Computed values

RbZnBP2O8 in P-1, electron carriers | r2SCAN + spin-orbit coupling | Seebeck coefficient at 300 K (doping 1e+18 per cm³): -419 μV/K | Seebeck coefficient at 300 K (doping 1e+19 per cm³): -228 μV/K | Seebeck coefficient at 300 K (doping 1e+20 per cm³): -77 μV/K
Ag3(AsF6)F6 in P-1 | r2SCAN (remark: may be too low, without LO-TO splitting) | highest phonon frequency: 722 cm-1